DFT results

r2SCAN meta-GGA predicts that Nb3V8Sb (P3m1) has a mean atoms-in-molecules (AIM) charge on Nb of 0.40 e, a mean atoms-in-molecules (AIM) charge on V of -0.03 e and a mean atoms-in-molecules (AIM) charge on Sb of -0.92 e.